Compound	Space group	System	Theory	Remark	Result	experimental value
2H-tungsten disulfide	-	[0001]–[1-100] shear strain: +2.25%	rev-vdW-DF2	-	softest optical mode frequency at q = 0 (negative if unstable) 24.85 cm⁻¹	-
Ge5C3	Cm	-1% biaxial strain parallel to (001)	r2SCAN	-	softest optical mode frequency at q = 0 (negative if unstable) 84.89 cm⁻¹	-
MgAlIn2	I-4m2	+3% biaxial strain parallel to (001)	r2SCAN	-	softest optical mode frequency at q = 0 (negative if unstable) 87.30 cm⁻¹	-
Sc3Au	Pm-3n	-	PBEsol	-	softest optical mode frequency at q = 0 (negative if unstable) -106.2 cm⁻¹	-
MgGeN2	Cm	-	SevenNet-l3i5+D3(BJ) (machine-learned potential)	-	softest optical mode frequency at q = 0 (negative if unstable) 138.2 cm⁻¹	-
InAlAsSb	Pmm2	-	PET-MAD-S 1.6 (machine-learned potential)	-	softest optical mode frequency at q = 0 (negative if unstable) 38.21 cm⁻¹	-
BaSrCuAs2	Cmc21	-	PET-OMat-S (machine-learned potential)	doubtful: it relaxed to a cell whose proportions differ from the given one's by over 8%	softest optical mode frequency at q = 0 (negative if unstable) 43.85 cm⁻¹	-
Na2UBr6	Fm-3m	-	PET-OMat-S (machine-learned potential)	-	softest optical mode frequency at q = 0 (negative if unstable) -79.27 cm⁻¹	-
Y3Fe2Mg	P4/mmm	-	r2SCAN	doubtful: it relaxed to a cell whose proportions differ from the given one's by over 8%	softest optical mode frequency at q = 0 (negative if unstable) 67.87 cm⁻¹	-
VCoGa2	P4/mmm	-	PET-OMat-S (machine-learned potential)	-	softest optical mode frequency at q = 0 (negative if unstable) 147.4 cm⁻¹	-
RbCsMgCl4	I4mm	-	PBEsol	-	softest optical mode frequency at q = 0 (negative if unstable) 48.83 cm⁻¹; orientationally averaged electronic relative permittivity εr,∞ 2.726; zero-frequency electronic refractive index (directional average) 1.651; Δn (ne − no) -0.016	-
Cd2PtO4	Pbam	lattice fixed to that of Ca2PtO4	PBEsol	-	softest optical mode frequency at q = 0 (negative if unstable) 70.28 cm⁻¹	-
Mg4SSe3	R3m	-	PBEsol	-	softest optical mode frequency at q = 0 (negative if unstable) 40.31 cm⁻¹; isotropic average of the lattice thermal conductivity tensor at 300 K 12.08 W m⁻¹ K⁻¹; lattice thermal conductivity κ⊥ (normal to c) at 300 K 13.71 W m⁻¹ K⁻¹; average lattice thermal conductivity of the isotopically pure crystal at 300 K 12.72 W m⁻¹ K⁻¹	-
TaCu5Au4	C2/m	-	SevenNet-0 (machine-learned potential)	-	softest optical mode frequency at q = 0 (negative if unstable) 42.03 cm⁻¹	-
pyrite-type SnO2	Pa-3	+0.75% shear strain between [110] and [001]	HSE06	-	softest optical mode frequency at q = 0 (negative if unstable) 114.2 cm⁻¹	-
LaPt2Al2	P4/mmm	-	r2SCAN	-	softest optical mode frequency at q = 0 (negative if unstable) 90.42 cm⁻¹; phonon resistivity ρph perpendicular to c at T = 300 K 18.44 μΩ-cm; c-axis electron-phonon resistivity at 300 K 62.70 μΩ-cm; EPC constant λ 0.732; electron mean free path λ (300 K) 4.635 nm	-
Be6S5O	P31m	+1.6% equibiaxial strain in (0001), other strain components zero	r2SCAN+D3(BJ)	-	softest optical mode frequency at q = 0 (negative if unstable) 182.8 cm⁻¹; orientationally averaged electronic relative permittivity εr,∞ 4.850; zero-frequency electronic refractive index (directional average) 2.202; Δn (ne − no) 0.015	-
thortveitite-type scandium disilicate	-	-1.5% biaxial strain parallel to (100)	r2SCAN	-	softest optical mode frequency at q = 0 (negative if unstable) 137.2 cm⁻¹; orientationally averaged electronic relative permittivity εr,∞ 3.346; zero-frequency electronic refractive index (directional average) 1.829	unstrained Sc2Si2O7 (thortveitite, C2/m): refractive index = 1.756 (single crystal, at 589 nm, least principal value)
tungsten trioxide	P4/nmm	-	optB88-vdW	-	softest optical mode frequency at q = 0 (negative if unstable) -184.8 cm⁻¹	-
BaSbO3	R-3	-0.75% biaxial strain parallel to (11-20)	SevenNet-0 (machine-learned potential)	-	softest optical mode frequency at q = 0 (negative if unstable) 31.00 cm⁻¹	-
FeIr2Rh	I-4m2	4 GPa	HSE06	-	softest optical mode frequency at q = 0 (negative if unstable) 141.9 cm⁻¹	-
Nb4AsP3	C2	+1.5% biaxial strain parallel to (001)	r2SCAN	-	softest optical mode frequency at q = 0 (negative if unstable) 147.2 cm⁻¹	-
Ge2SSe2Te	P3m1	lattice fixed to that of Pt2SSe2Te	rVV10	-	softest optical mode frequency at q = 0 (negative if unstable) 44.84 cm⁻¹	-
Pb5SeTe4	C2/m	-	PBEsol	-	softest optical mode frequency at q = 0 (negative if unstable) 36.61 cm⁻¹	-